Simulation summary

Q: What does PET-OMat-S (machine-learned potential) give for tetragonal TiNbMoZn [P4mm] (-1% uniaxial strain along [001])?
A: The strain energy Es is 0.610 meV/atom and the uniaxial stress (tension positive) is -1.168 GPa.

Q: What does SevenNet-l3i5 (machine-learned potential) give for V3GaO8 [Cm] (-2.4% uniaxial strain along [010])?
A: The strain energy Es is 3.506 meV/atom and the uniaxial stress (tension positive) is -3.733 GPa.

Q: What does r2SCAN+D3(BJ) give for InGaS2 [R3m] (-3% biaxial strain in the (0001) plane, other dimensions held)?
A: The strain energy Es is 19.13 meV/atom and the ⟨σ∥⟩ (tension positive) is -4.449 GPa.

Q: What does DFT-PBEsol give for orthorhombic Ga₃AlPAs₃ [Pmm2] (+1.5% biaxial strain in the (001) plane, other dimensions held)?
A: The strain energy Es is 5.035 meV/atom and the ⟨σ∥⟩ (tension positive) is 2.360 GPa.

Task: estimate the rev-vdW-DF2 result for rhombohedral TeSeO₆ [R3̄] (+1.2% uniaxial strain along [0001]).
Answer: strain energy Es 0.801 meV/atom and uniaxial stress (tension positive) 2.190 GPa

Task: estimate the r2SCAN+SOC result for tetragonal CaZrIr₂ [P4/mmm] (-4.5% biaxial strain in the (001) plane).
Answer: strain energy Es 59.43 meV/atom and ⟨σ∥⟩ (tension positive) -10.97 GPa

Q: What does rVV10 give for HgGeS [P3m1] (+2.4% biaxial strain in the (0001) plane, other dimensions held)?
A: The strain energy Es is 5.885 meV/atom and the ⟨σ∥⟩ (tension positive) is 1.396 GPa.

Task: estimate the DFT (LDA) result for rhombohedral Pb₅S₃Se₂ [R3̄m] (-3% uniaxial strain along [0001]).
Answer: strain energy Es 3.787 meV/atom and uniaxial stress (tension positive) -1.482 GPa

Q: What does GFN1-xTB (tight binding) give for zinc-blende BeSe [F-43m] (+2.25% shear strain between [001] and [110])?
A: The strain energy Es is 2.357 meV/atom and the stress in shear is 1.974 GPa.

Q: What does PET-MAD-S 1.6 (machine-learned potential) give for monoclinic MgZnO₂ [C2/m] (+3% biaxial strain in the (001) plane)?
A: The strain energy Es is 17.63 meV/atom and the ⟨σ∥⟩ (tension positive) is 9.414 GPa.

Q: What does PET-MAD-S 1.6+D3(BJ) (machine-learned potential) give for orthorhombic Ba₃Ti₂O₇ [Imm2] (-2% biaxial strain in the (010) plane)?
A: The strain energy Es is 7.934 meV/atom and the ⟨σ∥⟩ (tension positive) is -4.976 GPa.

Task: estimate the hybrid DFT (HSE06) result for rhombohedral Sn₆Si₃Ge [R3m] (+0.5% uniaxial strain along [11-20]).
Answer: strain energy Es 0.266 meV/atom and uniaxial stress (tension positive) 0.594 GPa

Q: What does hybrid DFT (HSE06) give for Ag3Cd2BiO6 [C2/m] (-1% biaxial strain in the (010) plane)?
A: The strain energy Es is 2.156 meV/atom and the ⟨σ∥⟩ (tension positive) is -2.204 GPa.

Task: estimate the DFT-PBEsol result for cubic antiperovskite Ba₃SnO (-3% uniaxial strain along [001]).
Answer: strain energy Es 6.516 meV/atom and uniaxial stress (tension positive) -2.232 GPa

Task: estimate the PET-OMat-S (machine-learned potential) result for tetragonal Pt₄Pd₃Si [I4/mmm] (+3.38% shear strain between [110] and [001]).
Answer: strain energy Es 3.393 meV/atom and stress in shear 2.163 GPa

Task: estimate the hybrid DFT (HSE06) result for CuPb2As3 [Cc] (+3% biaxial strain in the (010) plane) (remark: doubtful).
Answer: strain energy Es 15.36 meV/atom

Q: What does SevenNet-0+D3(BJ) (machine-learned potential) give for CdZn3O4 [R-3m] (-1% biaxial strain in the (0001) plane)?
A: The strain energy Es is 1.733 meV/atom and the ⟨σ∥⟩ (tension positive) is -2.582 GPa.

Task: estimate the DFT (r2SCAN) result for tetragonal Cd₂GeSe₄ [I4̄2m] (+0.8% biaxial strain in the (001) plane).
Answer: strain energy Es 0.278 meV/atom and ⟨σ∥⟩ (tension positive) 0.195 GPa

Task: estimate the PBEsol+D3(BJ) result for orthorhombic LiSi₂P₃ [Imm2] (+1.5% shear strain between [001] and [100]).
Answer: strain energy Es 0.108 meV/atom and stress in shear 0.362 GPa

Task: estimate the DFT (r2SCAN) result for monoclinic BaBiO₃ [C2/m] (+3% uniaxial strain along [001], other dimensions held).
Answer: strain energy Es 9.486 meV/atom and uniaxial stress (tension positive) 5.946 GPa

Task: estimate the PET-OMat-S (machine-learned potential) result for rhombohedral MgZnTe₂ [R3m] (+0.75% biaxial strain in the (0001) plane).
Answer: strain energy Es 0.783 meV/atom and ⟨σ∥⟩ (tension positive) 0.512 GPa

Task: estimate the SevenNet-l3i5+D3(BJ) (machine-learned potential) result for BiSbOS2 [P4/nmm] (+3% biaxial strain in the (001) plane, other dimensions held).
Answer: strain energy Es 23.30 meV/atom and ⟨σ∥⟩ (tension positive) 5.691 GPa

Task: estimate the rVV10 result for triclinic C₄Br₄S₃ [P1̄] (+1.5% biaxial strain in the (010) plane).
Answer: strain energy Es 0.608 meV/atom and ⟨σ∥⟩ (tension positive) 0.265 GPa

Task: estimate the EAM (force field) result for CoNi4Cu3 [P2/m] (+2% biaxial strain in the (001) plane, other dimensions held).
Answer: strain energy Es 9.748 meV/atom and ⟨σ∥⟩ (tension positive) 6.329 GPa